Calculated properties

Compound  Space group  Theory  Result
Au2Ag2SnSb  Pmm2  PBE  unit cell volume 284.7 Å³; number of atoms in the cell 12
GaIn3Te4  I422  PBE  unit cell volume 512.3 Å³; number of atoms in the cell 16
Bi2PbSrCs2  P-4m2  HSE06  unit cell volume 288.1 Å³; number of formula units Z 1
Mg4CaTe5  P63/mmc  r2SCAN+rVV10  unit cell volume (20 atoms) 543.0 Å³; volume per atom 27.15 Å³
PdZrAs  Pmmn  r2SCAN  unit cell volume (Z = 10) 517.2 Å³
Al4AsP3  P-43m  PBEsol  unit cell volume 168.2 Å³; number of formula units Z 1; volume per atom 21.03 Å³
Al2In2NP3  Pmm2  GFN1-xTB (tight binding)  unit cell volume (8 atoms) 169.1 Å³; volume per atom 21.14 Å³
Zn2CdMgTe4  Fmm2  MACE-MPA-0 (machine-learned potential)  unit cell volume 1046 Å³; number of atoms in the cell 32
Cd2Au2Ba3As4  P-3m1  r2SCAN  unit cell volume (Z = 1) 303.9 Å³
Ni2ScSi2  I4/mmm  r2SCAN  unit cell volume (Z = 2) 137.2 Å³
Ga2Hf9C6  P-31m  r2SCAN  unit cell volume 262.1 Å³; number of formula units Z 1; volume per atom 15.42 Å³
NiCo3Si2  P21/m  PET-OMat-S (machine-learned potential)  unit cell volume 128.4 Å³; number of formula units Z 2
antiperovskite Mn4N  Pm-3m  HSE06  unit cell volume 67.99 Å³; number of atoms in the cell 5
Y5N  R-3m  r2SCAN  unit cell volume (hexagonal axes, 18 atoms) 489.1 Å³
HfCa4Ba2O8  I4/mmm  r2SCAN+rVV10  unit cell volume 504.4 Å³; number of formula units Z 2
Be2As2O7  Pm  r2SCAN+rVV10  unit cell volume (Z = 1) 111.4 Å³
SrTiH5  Pnma  r2SCAN  unit cell volume 298.2 Å³; number of formula units Z 4
LiGaS2  Pmmm  PET-OMAD-S (machine-learned potential)  unit cell volume 85.15 Å³; number of formula units Z 1
Mo2Na3Br9  Cm  r2SCAN+U  unit cell volume (Z = 2) 869.4 Å³
SnAuAg2  F-43m  LDA  unit cell volume 286.3 Å³; number of formula units Z 4
BiFeCl4  P4/nnc  r2SCANh  unit cell volume (24 atoms) 697.2 Å³; volume per atom 29.05 Å³
dihafnium sulfide  P63/mmc  PBE  unit cell volume 116.8 Å³; number of atoms in the cell 6
Zr3AlSe  Cmcm  r2SCAN  unit cell volume (20 atoms) 430.3 Å³
CdZn2S2Se  P3m1  LDA  unit cell volume 104.7 Å³; number of formula units Z 1